{"compound": "monoclinic CuAgF3", "space_group": "C2/m", "method": "DFT (r2SCAN)", "cell volume V (20 atoms) [Å³]": 257.0}
{"compound": "orthorhombic Pb3SeTe2", "space_group": "Immm", "method": "hybrid DFT (HSE06)", "cell volume V (12 atoms) [Å³]": 394.1}
{"compound": "rhombohedral PbGeTeS", "space_group": "R3m", "method": "r2SCAN+rVV10", "cell volume V (hexagonal axes) [Å³]": 326.4, "number of formula units Z": 3}
{"compound": "orthorhombic HgAuS", "space_group": "Cmcm", "method": "optPBE-vdW", "cell volume V [Å³]": 317.5, "number of atoms in the cell": 12}
{"compound": "hexagonal Ni7Pt", "space_group": "P-6m2", "method": "EAM (force field)", "cell volume V (8 atoms) [Å³]": 88.96, "volume per atom [Å³]": 11.12}
{"compound": "tetragonal SnPd6Te2", "space_group": "I4mm", "method": "MACE-MPA-0 (machine-learned potential)", "cell volume V [Å³]": 349.7, "number of formula units Z": 2, "volume per atom [Å³]": 19.43}
{"compound": "tetragonal Li7SiF3", "space_group": "P4/mmm", "method": "DFT (r2SCAN)", "cell volume V [Å³]": 129.4, "number of atoms in the cell": 11}
{"compound": "PbIn2O4", "space_group": "Fd-3m", "method": "hybrid DFT (HSE06)", "cell volume V [Å³]": 853.6, "number of atoms in the cell": 56}
{"compound": "WIr2", "space_group": "C2/m", "method": "DFT-PBEsol", "cell volume V [Å³]": 174.0, "number of formula units Z": 4}
{"compound": "cubic Y2MgO4", "space_group": "Fd-3m", "method": "DFT-PBEsol", "cell volume V [Å³]": 793.3, "number of formula units Z": 8}
{"compound": "monoclinic Pd3RuSi4", "space_group": "Pm", "method": "optPBE-vdW", "cell volume V [Å³]": 118.8, "number of atoms in the cell": 8}
{"compound": "cubic Na3SbTe4", "space_group": "I-43m", "method": "SevenNet-l3i5+D3(BJ) (machine-learned potential)", "cell volume V [Å³]": 470.1, "number of formula units Z": 2}
{"compound": "monoclinic ScSrBaSbO6", "space_group": "Cm", "method": "PBE0-1/3", "cell volume V (Z = 2) [Å³]": 265.7}
{"compound": "hexagonal SnCs2Ge3O9", "space_group": "P6_3/m", "method": "r2SCAN+rVV10", "cell volume V (Z = 2) [Å³]": 480.0}
{"compound": "cubic Sb", "space_group": "Pm-3m", "method": "PET-MAD-S 1.6 (machine-learned potential)", "cell volume V [Å³]": 29.27, "number of atoms in the cell": 1, "volume per atom [Å³]": 29.27}
{"compound": "orthorhombic Cs4Si3Te3", "space_group": "Fmm2", "method": "PET-OMAD-S (machine-learned potential)", "cell volume V (40 atoms) [Å³]": 1616}
{"compound": "La2RuAlO6", "space_group": "P4/mmm", "method": "DFT-PBEsol", "cell volume V [Å³]": 114.5, "number of formula units Z": 1}
{"compound": "m-NbLaO4", "method": "SevenNet-0 (machine-learned potential)", "remark": "doubtful", "cell volume V (Z = 4) [Å³]": 348.6}
{"compound": "Sr2Cu2VF12", "space_group": "P-1", "method": "r2SCAN+U", "cell volume V [Å³]": 213.9, "number of formula units Z": 1}
{"compound": "tetragonal Sn2Ca4O", "space_group": "I4_1/amd", "method": "r2SCAN+rVV10", "cell volume V [Å³]": 670.0, "number of formula units Z": 4, "volume per atom [Å³]": 23.93}
{"compound": "orthorhombic Pt2GeSn", "space_group": "Pmma", "method": "DFT (r2SCAN)", "cell volume V [Å³]": 150.8, "number of formula units Z": 2}
{"compound": "tetragonal MnCs3H5", "space_group": "I4/mcm", "method": "DFT (r2SCAN)", "cell volume V [Å³]": 872.6, "number of formula units Z": 4}
{"compound": "triclinic WCuNO6", "space_group": "P-1", "method": "r2SCAN+rVV10", "cell volume V (72 atoms) [Å³]": 856.8}
{"compound": "monoclinic AuNCO", "space_group": "Pm", "method": "rev-vdW-DF2", "cell volume V (8 atoms) [Å³]": 116.1, "volume per atom [Å³]": 14.51}